Simulation summary

Task: estimate the HSE06 result for Ag2CdGeS3Te (No. 1).
Answer: volume of the unit cell (16 atoms) 404.9 Å³

Q: What does LDA give for MgK2ZnH4F2 (No. 139)?
A: The conventional cell volume is 237.4 Å³ and the number of formula units Z is 2.